* Ni1 Rh4 Zn1 (C2/m, No. 12): PET-OMat-S (machine-learned potential) lowest q = 0 optical phonon frequency ν_opt (minus sign if imaginary) 104.2 cm-1
* In5AlP6 (P-4m2): PET-OMat-S (machine-learned potential) lowest q = 0 optical phonon frequency ν_opt (minus sign if imaginary) 48.55 cm-1, orientation-averaged phonon thermal conductivity at 300 K 30.14 W m-1 K-1, lattice contribution to the thermal conductivity normal to the c axis at 300 K 34.24 W m-1 K-1, κL along the c axis at 300 K 21.94 W m-1 K-1, mean phonon thermal conductivity κph at 300 K, excluding phonon-isotope scattering 30.26 W m-1 K-1
* Pb2 S1 Se1 (I41/amd, No. 141), under 3 GPa pressure: GGA-PBEsol lowest q = 0 optical phonon frequency ν_opt (minus sign if imaginary) 36.96 cm-1
* As2 W1 (C2/m, No. 12), ε_[010] = +2%, uniaxial: HSE lowest q = 0 optical phonon frequency ν_opt (minus sign if imaginary) 123.3 cm-1
* Hg1 Pt1 Ti1 (P4/nmm, No. 129), under +3.6% shear between [100] and [001]: GGA-PBEsol lowest q = 0 optical phonon frequency ν_opt (minus sign if imaginary) 46.28 cm-1
* GeSi3 (C2/m): r²SCAN lowest q = 0 optical phonon frequency ν_opt (minus sign if imaginary) 99.85 cm-1, orientation-averaged phonon thermal conductivity at 300 K 60.09 W m-1 K-1, mean phonon thermal conductivity κph at 300 K, excluding phonon-isotope scattering 67.27 W m-1 K-1; vs experiment: Si0.75Ge0.25 (alloy, amorphous): thermal conductivity = 0.76 W/(m K) (298 K, cross-plane, sputtered film)
* I1 K2 O6 Y1 (Fm-3m, No. 225): GGA-PBEsol lowest q = 0 optical phonon frequency ν_opt (minus sign if imaginary) 101.6 cm-1, average high-frequency dielectric constant 3.723, zero-frequency electronic refractive index (directional average) 1.929, birefringence Δn (ne − no) 0.000
* Co3 O3 S2 Sr2 (Pbam, No. 55): PET-OMat-S (machine-learned potential) (remark: not the ground state) lowest q = 0 optical phonon frequency ν_opt (minus sign if imaginary) 59.73 cm-1